Computed values

Q: What does r2SCAN+rVV10 give for tetragonal IrCs2I2Br4 (I4/mmm)?
A: The Vzz(Cs) is 0.16 ×10²¹ V/m², the asymmetry parameter η of the Cs EFG tensor is 0.00, the size of the Cs NMR quadrupolar coupling CQ is 0.013 MHz, the max. NQR freq. (Cs) is 0.003 MHz, the Vzz(I) is 59.6 ×10²¹ V/m² and the asymmetry parameter η of the I EFG tensor is 0.00.